Simulation summary

- Bi$_2$CaO$_6$Si (P2$_1$/c): r2SCAN+rVV10 V/N 14 Å3/atom
- Ga3AlAs2Sb2 (P1), neutral Ga vacancy (site 1 of 3), 32-atom cell: r2SCAN+D4 calculated largest energy gap near the Fermi level 0.277 eV, calculated HOMO-LUMO energy gap ΔE$_{HL}$ 0.000 eV